Computed values

TiWC2(10-14) slab (R-3m, rhombohedral), sites: 1 by RPA, on RPBE's structures => RPA adsorption energy of H 0.01 eV